Computed values

We ran r2SCAN with HSE06 band edges on the sulfur self-interstitial in KBi2CuS4 in Cmc2_1 (growth conditions most conducive to defect formation) (remark: further charges may be stable) and found that its formation energy at the VBM for charge state 0 is 1.23 eV and its formation energy at the VBM for charge state -2 is 3.78 eV.